Simulation summary

Formula & Space group & Method & Result \\
\hline
Sn2AlZnBa3 & Imm2 & r2SCAN+D3(BJ)-ATM+SOC & unit cell volume 491.2 Å³; number of atoms in the cell 14 \\
CdZn2Se3 & P3m1 & DFT-PBEsol & volume of the unit cell 145.1 Å³; number of atoms in the cell 6 \\
In2Ga2BAlAs6 & Cm & DFT (LDA) & cell volume (Z = 2) 529.5 Å³; volume per atom 22.06 Å³ \\
Ti2W2CN & I-4m2 & SevenNet-l3i5 (machine-learned potential) & cell volume V (12 atoms) 149.7 Å³ \\
NaNbS3 & R-3 & vdW-DF-cx & conventional cell volume (hexagonal axes, 30 atoms) 671.3 Å³ \\
Co3Si2 & R-3m & r2SCAN+rVV10 & conventional cell volume (hexagonal axes) 348.6 Å³; number of formula units Z 6 \\
Al5PAs4 & Cm & GFN1-xTB (tight binding) & cell volume V 431.5 Å³; number of atoms in the cell 20 \\
Gd2C & R-3m & DFT-r2SCAN & cell volume (hexagonal axes, Z = 3) 212.4 Å³ \\
LuP2O4Cl & P4/mmm & r2SCAN+D3(BJ)-ATM & volume of the unit cell (Z = 1) 100.1 Å³; volume per atom 12.52 Å³ \\
Ni4RhW & F-43m & DFT-HSE06 & cell volume V 276.2 Å³; number of formula units Z 4 \\
ZnNi2Sb & Fm-3m & SevenNet-0 (machine-learned potential) & volume of the unit cell 228.7 Å³; number of formula units Z 4 \\
InNb6Sb & Pm-3 & DFT-r2SCAN & cell volume V (8 atoms) 148.6 Å³ \\
Zr5GaBi2 & I4/mcm & r2SCAN+rVV10 & cell volume 703.0 Å³; number of atoms in the cell 32 \\
FeMn3La4Si4 & Pmm2 & PET-OMat-S (machine-learned potential) & unit cell volume (Z = 1) 249.7 Å³ \\
FeBa3S5 & I4/mcm & DFT-r2SCAN & conventional cell volume 971.6 Å³; number of formula units Z 4 \\
AuCa2 & I4/mmm & DFT-PBEsol & cell volume V 336.8 Å³; number of atoms in the cell 12; volume per atom 28.07 Å³ \\